First-principles data

crystal; symmetry; theory; reflectance at 58.4 nm by TDDFT [%]; reflectance at 30.4 nm by TDDFT [%]; depth of absorption at 58.4 nm by TDDFT [nm]; depth of absorption at 30.4 nm by TDDFT [nm]
Mo9Al2Si (molybdenum aluminum silicide); P42/mmc; DFT (r2SCAN); 27.5; 3.31; 8.6; 6.4